We ran r²SCAN on AuCu2SbS4 (I-42m) ([001] axis strained uniaxially by -1%) (remark: doubtful: the cell may not be fully relaxed; without LO-TO splitting) and found that its highest phonon wavenumber at q = 0 (without LO–TO splitting) is 322 1/cm. When NiAuIn intermetallic (Imma) (ε = +3% along [010], all other strain components zero) is calculated with r²SCAN (remark: without LO-TO splitting), the highest phonon wavenumber at q = 0 (without LO–TO splitting) is 231 1/cm. When ordered InP0.875As0.125 (P3m1) is calculated with PET-OMat-S (machine-learned potential) (remark: without LO-TO splitting), the highest phonon wavenumber at q = 0 (without LO–TO splitting) is 316 1/cm. We ran SevenNet-0 (machine-learned potential) on Y2AuPd3 intermetallic (P4mm) (remark: without LO-TO splitting) and found that its highest phonon wavenumber at q = 0 (without LO–TO splitting) is 160 1/cm. When SrNiSeO6 (P312) is calculated with DFT-LDA (remark: without LO-TO splitting), the highest phonon wavenumber at q = 0 (without LO–TO splitting) is 719 1/cm. We ran r²SCAN on Ni3Mo2O8(TeO3) (C2/m) (remark: without LO-TO splitting) and found that its highest phonon wavenumber at q = 0 (without LO–TO splitting) is 944 1/cm. When Li2H4O2BrI (Pmm2) (ε = +1% along [001], all other strain components zero) is calculated with GGA-PBEsol (remark: without LO-TO splitting), the highest phonon wavenumber at q = 0 (without LO–TO splitting) is 3368 1/cm. When ordered Si0.5Ge0.5O2 (I41/a) is calculated with HSE06+D3(BJ) (remark: without LO-TO splitting), the highest phonon wavenumber at q = 0 (without LO–TO splitting) is 916 1/cm. When Al4BNSb4 (R3m) is calculated with PET-OMat-S (machine-learned potential) (remark: without LO-TO splitting), the highest phonon wavenumber at q = 0 (without LO–TO splitting) is 682 1/cm. When half-Heusler HfPtGe (F-43m) (at 10 GPa) is calculated with r²SCAN (remark: without LO-TO splitting), the highest phonon wavenumber at q = 0 (without LO–TO splitting) is 202 1/cm. When Mg2HfAl (P4/mmm) is calculated with HSEsol (remark: without LO-TO splitting), the highest phonon wavenumber at q = 0 (without LO–TO splitting) is 312 1/cm. When MoP2O8 (P21212) is calculated with r2SCAN+rVV10 (remark: without LO-TO splitting), the highest phonon wavenumber at q = 0 (without LO–TO splitting) is 1296 1/cm.